First-principles data

tetragonal CaPdMg6 (space group P4/mmm, #123) by DFT-r2SCAN => volume of the conventional unit cell 201.8 Å³, number of atoms in the cell 8, volume per atom 25.23 Å³
monoclinic GeSnS2Se2 (space group Cm, #8) by HSE06+D3(BJ) => unit cell volume 260.4 Å³, number of formula units Z 2